DFT results

At the r2SCAN meta-GGA level, Ac₂LiSbS₆ (space group No. 14) shows a field gradient Vzz (Sb) of 5.33 ×10²¹ V/m², a field gradient's asymmetry (Sb) of 0.13, a quadrupole coupling size (Sb) of 70.0 MHz and a highest NQR line (Sb) of 20.9 MHz.
At the HSE06 hybrid DFT level, RhFr₃Cl₆ (space group No. 12) shows a calculated band gap of 3.58 eV.
According to HSE06 hybrid DFT, CrFeCu₂O₄ (space group No. 164) has an electronic permittivity of 5.92, a refractive index of 2.43, a birefringence of 0.231, a reflectance below the gap of 0.174 and an electronic polarisability of 13.3 Å³ per formula unit.
At the r2SCAN meta-GGA level, ordered Ta₀.₅Nb₀.₅Mo₂ (space group No. 65) shows an elastic constant (C44) of 92.9 GPa, an elastic constant (C55) of 148 GPa and an elastic constant (C66) of 93.7 GPa.
According to PBEsol, with HSE06's band energies, chalcopyrite-type CuPN₂ has a weighted electron mobility, the mobility times the density-of-states mass to the power 3/2 of 170 cm²/(V s), a weighted hole mobility, the mobility times the density-of-states mass to the power 3/2 of 220 cm²/(V s), a hole mobility in the basal plane, where the crystal is tetragonal, trigonal or hexagonal of 17 cm²/(V s), an electron mobility along c, where the crystal is tetragonal, trigonal or hexagonal of 620 cm²/(V s) and an ambipolar mobility of 29.4 cm²/(V s).
At the HSE06 hybrid DFT level, Sc₂Sr₂Si₂PN₅ (space group No. 1) shows a calculated smallest direct gap of 3.366 eV.
At the G0W0@PBE level, c-zirconium(IV) nitride (space group No. 220) (r²SCAN-relaxed geometry) shows a calculated least direct gap of 1.46 eV. In the lab, it shows a band gap of 1.6 eV (cubic (c-Zr3N4)).
According to r²SCAN+U, clinopyroxene CoSrGe₂O₆ has a rms displacement at 298 K (Ge, a) of 0.064 Å, a rms displacement at 298 K (Ge, b) of 0.072 Å, a rms displacement at 298 K (Ge, c) of 0.069 Å, a rms displacement at 298 K (O, a) of 0.087 Å, a rms displacement at 298 K (O, b) of 0.089 Å and a rms displacement at 298 K (O, c) of 0.086 Å.
According to r²SCAN+rVV10, scandium oxychloride (space group No. 59) has a mean phonon frequency (Sc) of 280 cm-1, a mean phonon frequency (O) of 448 cm-1 and a mean phonon frequency (Cl) of 175 cm-1.
At the r2SCAN meta-GGA level, CaHf3Zr2N6 (space group C2/m) shows an electrons per atom (filled shells, Hf 5d) of 2.2, a band centre from the Fermi level (filled shells, Hf 5d) of -4.87 eV, an electrons per atom (filled shells, Zr 4d) of 2.5, a band centre from the Fermi level (filled shells, Zr 4d) of -3.80 eV, an electrons per atom (filled shells, N 2p) of 4.2 and a band centre from the Fermi level (filled shells, N 2p) of -4.99 eV.
According to HSE06 + SOC, holes in C4H6FKN2O6S (space group P-1) (remark: The holes are so heavy that they may hop rather than move in bands, which the calculation assumes) has a Seebeck coefficient at 900 K (doping 1e+18 per cm³) of 771 μV/K, a Seebeck coefficient at 900 K (doping 1e+19 per cm³) of 572 μV/K, a Seebeck coefficient at 900 K (doping 1e+20 per cm³) of 373 μV/K and a Seebeck coefficient at 900 K (doping 1e+21 per cm³) of 168 μV/K.
At the r2SCAN meta-GGA level, cobalt triantimonide (space group No. 204) shows a bulk modulus of 92 GPa. Measurements on it find a bulk modulus of 82 GPa (skutterudite, 298 K, 95% dense).
At the PET-MAD-S 1.6 (machine-learned potential) level, AgCu₂La₈ (space group No. 12) shows a volume of 29.8 Å³ per atom.
At the r2SCAN meta-GGA level, GaZnSr₂N (space group No. 11) shows a volume of 23.9 Å³ per atom.
At the DFT (PBEsol) level, FrNa2AsO4 (space group I-42m) (remark: doubtful) shows a hole mass (harmonic mean over directions) of 1.333 m_e.
At the SOGGA level, Sn₄Sr₂Te₅S (space group No. 12) (remark: doubtful: it includes the strain energy of another functional's geometry) shows an energy of mixing from SrSn2Te3 and SrSn2S3 in the Immm structure of 12.64 meV/atom.
At the HSE06 + SOC level, electrons in the conduction band of C₁₁H₉CuIN₃O (space group No. 2) shows a Seebeck coefficient at 300 K (doping 1e+18 per cm³) of -641 μV/K, a Seebeck coefficient at 300 K (doping 1e+19 per cm³) of -443 μV/K and a Seebeck coefficient at 300 K (doping 1e+20 per cm³) of -248 μV/K.
At the r2SCAN meta-GGA level, GaZn₃B₆PO₁₂ (space group No. 160) shows a largest longitudinal e of 0.20 C/m², a largest longitudinal d of 0.9 pC/N, a largest shear d of 1.5 pC/N, a size of hydrostatic d of 0.4 pC/N, a largest longitudinal g of 12.2 mV m/N and a largest thickness coupling k2 of 0.2 %.
At the r²SCAN + SOC level, electrons in BaAsS3 (space group P21/c) shows a Seebeck coefficient at 900 K (doping 1e+18 per cm³) of -766 μV/K, a Seebeck coefficient at 900 K (doping 1e+19 per cm³) of -567 μV/K, a Seebeck coefficient at 900 K (doping 1e+20 per cm³) of -368 μV/K and a Seebeck coefficient at 900 K (doping 1e+21 per cm³) of -164 μV/K.
According to r2SCAN meta-GGA, Zn₃SiAs₄ (space group No. 31) has a resistivity times mean free path along worst axis of 28.5 ×10⁻¹⁶ Ω m².
According to r2SCAN meta-GGA, GaIn₄IrY (space group No. 123) has an interband ε2 (0.5 eV) of 49, an interband ε2 (0.75 eV) of 44, an interband ε2 (1 eV) of 33, an interband ε2 (1.25 eV) of 27, an interband ε2 (1.5 eV) of 25 and an interband ε2 (2 eV) of 24.
At the r²SCAN+rVV10 level, TiCu₂Cs₂Se₄ (space group No. 132) (evaluated at temperature T = 300 K) shows a lattice thermal conductivity of 1.9 W/(m K), an isotopically pure lattice thermal conductivity of 1.9 W/(m K), a lattice thermal conductivity in 100 nm grains of 1.4 W/(m K), a lattice thermal diffusivity of 1.3 mm²/s, an isochoric heat capacity of 1.47 MJ/(m³ K) and a heat capacity weighted anharmonic linewidth percent of frequency of 2.2.
At the r2SCAN meta-GGA level, YNb2O5N (space group P1) shows an energy of formation of -2.90 eV per atom.
At the vdW-DF-cx level, AgYSr₂Se₄ (space group No. 10) (4 GPa) shows a calculated band gap of 0.48 eV.
At the r2SCAN meta-GGA level, Pd₁₄CrMg (space group No. 123) shows a nearest neighbours (Cr–Pd) of 2.74 Å, a nearest neighbours (Pd–Pd) of 2.74 Å and a nearest neighbours (Mg–Pd) of 2.75 Å.
According to r²SCAN+rVV10 with HSE06 band edges, an Y₃Al₅O₁₂(100)/KNdS₂(101̄4) stack (remark: 4f levels left out) has a valence offset (film less substrate) of -2.57 eV and a conduction offset (film less substrate) of 0.60 eV.
According to r2SCAN meta-GGA, Sc3Rh (space group Immm) has an energy of formation of -0.53 eV per atom.
At the r²SCAN+rVV10 level, Na6CdCl8 (space group Fm-3m) shows a bulk modulus of 25 GPa.
At the BEEF-vdW level, Mo₄WNb (space group No. 65) shows a density of states within about 0.2 eV of the Fermi level of 0.525 states/eV per atom.
According to DFT (PBEsol), InPd₆V (space group No. 123) has a lowest optical phonon at the zone centre (negative if imaginary) of 93.41 cm⁻¹.
According to r²SCAN + SOC, ErHCl (space group No. 166) (remark: The undoped crystal's own electrons and holes change the coefficient by 10 μV/K or more up to 10²⁰ per cm³ at 300 K, up to 10²⁰ at 600 K and up to 10²¹ at 900 K, and the second set's often at heavier doping and lower temperature too. Those values, of which some even have their sign reversed, hang on the overlap, and on giving electrons and holes the same relaxation time. r2SCAN can close a real gap. In the DFT code and without spin-orbit coupling, HSE06 gives these bands no gap) has a undoped conductivity over relaxation time (a, 300 K) of 74 ×10¹⁸ per Ω m s, a undoped conductivity over relaxation time (a, 600 K) of 76 ×10¹⁸ per Ω m s, a undoped conductivity over relaxation time (a, 900 K) of 78 ×10¹⁸ per Ω m s, a undoped conductivity over relaxation time (c, 300 K) of 3.3 ×10¹⁸ per Ω m s, a undoped conductivity over relaxation time (c, 600 K) of 2.5 ×10¹⁸ per Ω m s and a undoped conductivity over relaxation time (c, 900 K) of 2.0 ×10¹⁸ per Ω m s.
According to r2SCAN meta-GGA, SnIn₂Ni₃ (space group No. 191) has a plasma energy (a) of 3.7 eV and a plasma energy (c) of 7.1 eV.